Calculated properties

Compound; Symmetry; Case; Theory; Remark; Result
amorphous SiBOxNy (Si:B = 75:25, O:N = 50:50); -; -; r²SCAN with HSE06's shift; a learned potential made the glass; "calculated Tauc band gap 5.099 eV; refractive index at 633 nm 1.742"
Ga2ZnAuLa; I-4m2; -; DFT-r2SCAN; -; "elastic constant C11 154 GPa; elastic constant C12 40.6 GPa; elastic constant C13 72.2 GPa; elastic constant C33 140 GPa; elastic constant C44 46.1 GPa; elastic constant C66 36.9 GPa"
HoCuS2; Pnma; -; DFT-r2SCAN; -; "G 33.9 GPa; Young's modulus 89.0 GPa; Poisson ratio (ν) 0.31; volumetric mass density 5.96 g/cm3; bulk modulus 79.5 GPa; universal anisotropy index A^U 0.34"
Ta2Ru; P4/mmm; -; DFT-HSE06; -; lowest zone-center optical phonon frequency (negative if imaginary) 81.76 cm-1
(103)-oriented ZnLaSbO surface; P4/nmm; -; r²SCAN+rVV10; may be polar; surface formation energy 0.89 J m⁻²
CuBa2O2F2; I4/mmm; -; DFT-r2SCAN; -; DOS within ~0.4 eV of EF 0.113 states/eV per atom
Mg17Al12; I-43m; dilute Sn solute; DFT-r2SCAN; it replaces Al; "dissolution energy at saturation 0.81 eV; volume change 9.9 Å³ per solute atom"
ZrS2; R-3m; interstitial S; DD-RSH-CAM; further charges may be stable; "(0/2-) CTL above the VBM 1.78 eV; (0/2-) CTL below the CBM 0.04 eV"